Calculated properties

At the full matrix elements in PBEsol, on HSE06's bands level, rhombohedral AlTe (R$\bar{3}$m, no. 166) (carriers: electrons) shows a μ$_e$ from full e–ph matrix elements of 100 cm²/Vs.
At the full matrix elements in PBEsol, on HSE06's bands level, gamma-CuI (F$\bar{4}$3m, no. 216) shows a μ$_e$ from full e–ph matrix elements of 520 cm²/Vs and a hole mobility μ$_h$ (full matrix elements) of 110 cm²/Vs.